DFT results

compound	symmetry	method	remark	result
orthorhombic CuAlTeSe	I2₁2₁2₁	HSE06 with spin–orbit coupling	-	intrinsic thermopower at 900 K with a scattering rate proportional to the density of states -939 uV/K
tetragonal Mg₂HgZn₂Se₅	I4̄m2	r²SCAN with spin–orbit coupling	-	intrinsic thermopower at 900 K with a scattering rate proportional to the density of states -748 uV/K
hexagonal CaZnSn	P6₃/mmc	r²SCAN with spin–orbit coupling	The undoped crystal's own electrons and holes change the coefficient by 10 μV/K or more up to 10²⁰ per cm³ at 300 K, up to 10²⁰ at 600 K and up to 10²⁰ at 900 K, and the second set's often at heavier doping and lower temperature too. Those values, of which some even have their sign reversed, hang on the overlap, and on giving electrons and holes the same relaxation time. r2SCAN can close a real gap. HSE06 gives these bands no gap	intrinsic thermopower at 300 K with a scattering rate proportional to the density of states 30 uV/K; intrinsic thermopower at 600 K with a scattering rate proportional to the density of states 52 uV/K; intrinsic thermopower at 900 K with a scattering rate proportional to the density of states 44 uV/K
monoclinic FeGeSe	P2₁/c	r²SCAN with spin–orbit coupling	The undoped crystal's own electrons and holes change the coefficient by 10 μV/K or more up to 10²⁰ per cm³ at 600 K and up to 10²⁰ at 900 K, and the second set's often at heavier doping and lower temperature too. Those values, of which some even have their sign reversed, hang on the gap, and on giving electrons and holes the same relaxation time. r2SCAN usually makes a gap too narrow	intrinsic thermopower at 300 K with a scattering rate proportional to the density of states -766 uV/K; intrinsic thermopower at 600 K with a scattering rate proportional to the density of states -406 uV/K; intrinsic thermopower at 900 K with a scattering rate proportional to the density of states -275 uV/K
orthorhombic Ba₅As₂O₂	Ima2	r²SCAN with spin–orbit coupling	-	intrinsic thermopower at 900 K with a scattering rate proportional to the density of states -743 uV/K
γ-GeSe	-	HSE06 with spin–orbit coupling	-	intrinsic thermopower at 300 K with a scattering rate proportional to the density of states 76 uV/K; intrinsic thermopower at 600 K with a scattering rate proportional to the density of states 88 uV/K; intrinsic thermopower at 900 K with a scattering rate proportional to the density of states 90 uV/K
monoclinic ordered SnSe₀.₅S₁.₅	Pm	r²SCAN with spin–orbit coupling	The undoped crystal's own electrons and holes change the coefficient by 10 μV/K or more up to 10¹⁸ per cm³ at 900 K, and the second set's often at heavier doping and lower temperature too. Those values hang on the gap, and on giving electrons and holes the same relaxation time. r2SCAN usually makes a gap too narrow. HSE06 gives these bands a gap of 1.75 eV	intrinsic thermopower at 900 K with a scattering rate proportional to the density of states -569 uV/K
tetragonal AgZn₂InS₄	I4̄2m	r²SCAN with spin–orbit coupling	-	intrinsic thermopower at 900 K with a scattering rate proportional to the density of states -816 uV/K